Simulation summary

Crystal	Space group	System	Theory	Calculated band gap Eg [eV]
RuAl4Ni5	P3m1	-	HSE	0.00
Cu2SiTeS2	Cc	-	HSE	0.29
ZrTiBSe	R3m	-	GGA-PBEsol	0.00
Be2ZnHgS4	P-42m	-1% biaxial strain in the (001) plane	HSE	2.95
Al2NP	P-4m2	-2.4% uniaxial strain along [100]	HSE	0.00
Sr4MgZnSb4	Cm	-	GW (G₀W₀@PBEsol)	1.21
Li8MnO6	R-3	-	r2SCAN+U	2.65
Ba4ZrO6	R-3c	-	GW (G₀W₀@r2SCAN)	4.99
MoSi3C4 (010)	Cm	film 7.7 angstroms in thickness	HISS	0.00
LuCuO3	P6_3cm	-	r2SCAN+U+rVV10	0.00
BaCuAs	I4_1md	-	HSE	0.70
Pb3GeO8	R-3	-	MVS	0.22